Computed values

DFT-r2SCAN gives monoclinic magnesium lead tin selenide (MgPb2SnSe4) [C2/m, No. 12] (at 3 GPa) a lowest optical phonon at the zone centre (negative if imaginary) of 50.67 cm⁻¹.

DFT (LDA) predicts that Zn4S2SeTe [I-4] has a lowest optical phonon at the zone centre (negative if imaginary) of 73.54 cm⁻¹.